PET-OMat-S (machine-learned potential) predicts that tetragonal MgCuPCl (P4/mmm, No. 123) has a cell volume V (Z = 1) of 70.60 Å³ and a volume per atom of 17.65 Å³.

PET-MAD-S 1.6 (machine-learned potential) predicts that orthorhombic Ti₃Ir₂PdGaAl₂ (Amm2, No. 38) has a cell volume V of 275.6 Å³, a number of formula units Z of 2 and a volume per atom of 15.31 Å³.

r2SCAN meta-GGA predicts that triclinic BaSr₂MoSe₆ (P-1, No. 2) has a cell volume V of 2320 Å³ and a number of atoms in the cell of 80.

r2SCAN meta-GGA gives rhombohedral Y₂MnCo₃ (R-3m, No. 166) a cell volume V (hexagonal axes, 18 atoms) of 293.6 Å³.

BEEF-vdW gives trigonal TiHfV₂N₄ (P3m1, No. 156) a cell volume V of 92.49 Å³, a number of atoms in the cell of 8 and a volume per atom of 11.56 Å³.

vdW-DF-cx gives CrB (P63/mmc) a cell volume V (4 atoms) of 35.90 Å³.

rev-vdW-DF2 predicts that rhombohedral Zr₄SO₃H₄Br₄ (R3m, No. 160) has a cell volume V (hexagonal axes, Z = 3) of 784.4 Å³.

r2SCAN meta-GGA gives trigonal BaVAsO₆ (P312, No. 149) a cell volume V (Z = 1) of 123.6 Å³ and a volume per atom of 13.74 Å³.

PET-OMAD-S (machine-learned potential) predicts that trigonal GaSc₄InN₆ (P3m1, No. 156) has a cell volume V of 133.1 Å³ and a number of atoms in the cell of 12.

MEAM (force field) gives monoclinic Co₅Pd₃ (Pm, No. 6) a cell volume V of 100.8 Å³ and a number of formula units Z of 1.

r2SCAN meta-GGA gives TiW3N4 (Pm-3m) a cell volume V of 79.76 Å³ and a number of formula units Z of 1.

r2SCAN meta-GGA gives Ti3W (P21/m) a cell volume V (Z = 2) of 134.5 Å³ and a volume per atom of 16.81 Å³.